DFT results

| compound | space group | case | theory | net magnetic moment [μB per atom] |
|---|---|---|---|---|
| Y2HfZn6 | P6/mmm | - | r2SCAN | 0.06 |
| nickel gallium sulfide NiGa₂S₄ | C2/m, no. 12 | uniaxial strain ∥ [010]: -3% | optB88-vdW+U | 0.00 |
| FePd3Cu | Cmcm | (001) surface, 7.7 Å film | GAM | 0.84 |
| nickel cobalt telluride NiCoTe₂ | Ibam, no. 72 | - | r2SCAN+rVV10 | 0.00 |
| europium silver gallium germanide EuAg₂GaGe | I4mm, no. 107 | - | r2SCAN+SOC | 1.36 |
| dysprosium indium selenide DyInSe₂ | R3̄m, no. 166 | - | MS0 | 1.17 |
| PdVTe5 | Cmcm | - | r2SCAN+rVV10 | 0.00 |
| intermetallic Co₃AgCu₃ | Cm, no. 8 | - | PBEsol | 0.69 |
| CaLiBO₃ | Pbca, no. 61 | - | r2SCAN | 0.00 |
| iron iridium gallium germanide Fe₆Ir₂GaGe₃ | P6̄m2, no. 187 | - | r2SCAN | 1.31 |
| Mn₄Y₄Ca₄Ba₅O₂₁ | I4/m, no. 87 | - | r2SCAN+U | 0.00 |
| vanadium platinum silicide VPtSi | P6₃/mmc, no. 194 | - | LDA | 0.02 |
| WSeS | R3m | - | vdW-DF3-opt2 | 0.00 |
| CoRuNi2Cu8 | I4/mmm | - | PBEsol | 0.23 |
| CrHP₂O₇·7H₂O | P1̄, no. 2 | - | r2SCAN+U+rVV10 | 0.09 |
| FeGeO3 | P2/m | - | r2SCAN+U | 0.00 |
| calcium copper cobalt fluoride CaCuCo₂F₈ | Cmmm, no. 65 | - | r2SCAN+U | 0.00 |
| CoBaTeO₆ | C2, no. 5 | - | r2SCAN+U | 0.00 |
| TiMn2Pt | P4/mmm | - | r2SCAN | 1.46 |
| ordered Sn₀.₁₂₅Ge₀.₇₅Si₀.₁₂₅ | R3m, no. 160 | - | HSE06 | 0.00 |
| Na₂K₂IO₆ | C2/m, no. 12 | - | r2SCAN | 0.09 |
| intermetallic RhNi₃Cu₄ | I4/mmm, no. 139 | - | PBEsol | 0.17 |
| rubidium copper thorium chloride RbCu₂ThCl₈ | P1̄, no. 2 | - | r2SCAN+rVV10 | 0.00 |
| intermetallic Mn₂FeAl₃ | P4/mmm, no. 123 | - | r2SCAN | 0.50 |